At the PBEsol, harmonic level, Zn₂AlSbN₄ (I4̄, #82) (element: Sb) shows a DFT-PBEsol per-axis ⟨u²⟩^(1/2) of Sb at T = 298 K of 0.060 Å.